Simulation summary

crystal	space group	method	result
ReOs6Ir	Pmm2	DFT (r2SCAN)	unit cell volume (Z = 1) 112.7 Å³
Zr4IrRh3As4	P-43m	DFT (LDA)	unit cell volume 216.7 Å³; number of atoms in the cell 12